At the HSE06 level, MgPtNiIn (space group F-43m) (+2% uniaxial strain along [111]) shows a density of states within about 0.2 eV of the Fermi level of 0.367 states/eV per atom and a mean Fermi velocity of 9.428 10⁵ m/s.
According to r2SCAN, BiMnPtO6 (space group P42nm) has a sizes of spin moments (with spin-orbit coupling, Mn) of 2.96 μB.
At the r²SCAN with HSE06 band edges level, K on Ba's site in BaMo4O8(PO4)2 (space group I-42m) (in the growth that favours it most) (remark: further charges may be stable) shows a formation energy with Fermi level in mid gap of 0.33 eV.
At the r2SCAN level, Ca3ZnGe3 (space group #12) shows a sunlight absorbed by an opaque piece of 55 %, a daylight through a 10 nm film of 21 %, a width of hyperbolic range of 0.00 eV and a mean interband ε2 from 800 to 2500 nm of 13.
According to r2SCAN, In2Ga2N3As (space group Pmm2) has a lowest optical phonon at the zone centre (negative if imaginary) of 63.34 cm⁻¹.
At the r²SCAN + spin-orbit coupling level, hole carriers in AgSc(CO3)2 (space group #15) (remark: The holes are so heavy that they may hop rather than move in bands, which the calculation assumes) shows a Seebeck coefficient at 300 K (doping 1e+18 per cm³) of 798 μV/K, a Seebeck coefficient at 300 K (doping 1e+19 per cm³) of 599 μV/K, a Seebeck coefficient at 300 K (doping 1e+20 per cm³) of 400 μV/K and a Seebeck coefficient at 300 K (doping 1e+21 per cm³) of 199 μV/K.
At the r²SCAN with HSE06 band edges level, a vacancy on the O sublattice (V_O) in Pr5Si2O8(SeO3)3F (space group #2) (site 2i at 0.35 0.69 0.32) (remark: further charges may be stable) shows an emission width at 300 K (hole capture at charge 0) of 0.67 eV.
At the r2SCAN level, Ba2Pd2In (space group #43) shows a colour CIELAB (L*) of 75, a colour CIELAB (a*) of 3, a colour CIELAB (b*) of 5 and a colour CIELAB (C*) of 6.
At the MACE-MPA-0 (machine-learned potential) level, TiZnIn (space group #194) shows an elastic constant C44 of 59.74 GPa, a Poisson's ratio (Hill average) of 0.260, a longitudinal speed of sound in a polycrystal of 4.396 km/s, a transverse speed of sound in a polycrystal of 2.503 km/s and an elastic Debye temperature of 318.6 K.
At the r2SCAN level, Cu5Si (pentacopper silicide) (space group #155) (on the lattice of Cu5Ge) shows a lowest optical phonon at the zone centre (negative if imaginary) of 95.88 cm⁻¹.
According to r2SCAN, Cr2Pd9Cu (space group P4/mmm) has a shear modulus of 56.3 GPa, a Young's modulus of 152 GPa, a Poisson ratio of 0.35, a density of 10.7 g/cm³, a hydrostatic bulk modulus of 171 GPa and a universal anisotropy index of 1.1.
At the r2SCAN level, ScGa(BO3)2 (space group #148) shows an electronic permittivity of 3.57, an ionic permittivity of 8.11, a refractive index of 1.89, a birefringence of 0.083, a reflectance below the gap of 0.095 and an electronic polarisability of 10.2 Å³ per formula unit.
At the r²SCAN+U ΔSCF, scaled to measurement level, GdSiPN4 (space group #82) shows an estimated energy of Ce³⁺'s lowest 4f-5d absorption of 3.00 eV.
At the BLYP level, orthorhombic silver niobium oxide (space group #57) shows a formation energy of -1.98 eV per atom.
According to PBEsol, YTiInAl (space group #99) (remark: not the ground state) has a density of states within about 0.2 eV of the Fermi level of 0.789 states/eV per atom, a mean Fermi velocity of 2.527 10⁵ m/s, a spin polarisation near the Fermi level of 6.70 %, an elastic constant C11 of 76.09 GPa, an elastic constant C12 of 94.13 GPa and an elastic constant C13 of 68.32 GPa.
At the r²SCAN+rVV10 level, HfBi2 (space group #140) shows a states at Fermi level with spin-orbit coupling of 0.44 per eV per atom.